r2SCAN+D4 gives Li6GaAs3 (R-3c) a unit cell volume (hexagonal axes) of 1087 Å³ and a number of formula units Z of 6. SevenNet-l3i5 (machine-learned potential) predicts that ScMnSi (P4/nmm) has a volume of the conventional unit cell of 97.67 Å³ and a number of atoms in the cell of 6. PBEsol predicts that TiCu2Ga (P63/mmc) has a conventional cell volume (8 atoms) of 108.7 Å³ and a volume per atom of 13.58 Å³. PBEsol predicts that Ni4Cu3 (I4/mmm) has a unit-cell volume of 150.3 Å³ and a number of atoms in the cell of 14. HSE06 predicts that Ta2Ti3Nb4 (Fmmm) has a volume of the conventional unit cell of 636.0 Å³, a number of formula units Z of 4 and a volume per atom of 17.67 Å³. PBE predicts that Ta5NbW6 (Cm) has a unit-cell volume (24 atoms) of 408.3 Å³. r²SCAN gives ordered Ba0.5Sr0.5InGe (P-3m1) a unit cell volume (6 atoms) of 181.0 Å³. r2SCAN+rVV10 gives C12H28N2O4Pd (P-1) a unit cell volume (47 atoms) of 399.5 Å³ and a volume per atom of 8.500 Å³. HSE06 gives InAl2N3 (Cmc2_1) a volume of the conventional unit cell (24 atoms) of 283.2 Å³. RPBE gives HfZrTi3N5 (Imm2) a unit cell volume (20 atoms) of 217.4 Å³. LDA predicts that Ta6MoRh (Cmmm) has a volume of the conventional unit cell (Z = 2) of 260.5 Å³. PBEsol predicts that Cu3Sn4O12 (Im-3) has a unit cell volume of 440.2 Å³ and a number of atoms in the cell of 38.